Computed values

We ran DFT-r2SCAN on Ga2NbTi3 in P4/mmm, No. 123 and found that its volume-specific absorption cross-section σ_abs/V of a small sphere in H₂O (400–700 nm) is 13 μm²/μm³ and its volume-specific absorption cross-section σ_abs/V of a small sphere in H₂O (700–1350 nm) is 4.3 μm²/μm³. We ran r2SCAN+rVV10 on UTlLiTe3 in Cmcm, No. 63 and found that its U-site μ_spin magnitude (incl. SOC) is 2.04 μB.